Calculated properties

Calculations on ZrTi2 (space group P6/mmm) with DFT (PBEsol) yield a magnetic moment of 0.00 μB per formula unit.
Calculations on Li9Mg3Zn2 intermetallic (space group #71) with r2SCAN+rVV10 yield a net magnetic moment per formula unit of 0.00 μB.
With revPBE, we obtain for Eu2W3O12 (europium(III) tungstate) (space group #15) a magnetic moment per formula unit of 12.00 μB.
Calculations on the manganese zinc oxide MnZnO2 (space group #187) with DFT (PBEsol) (remark: not the ground state) yield a net magnetic moment per formula unit of 4.91 μB.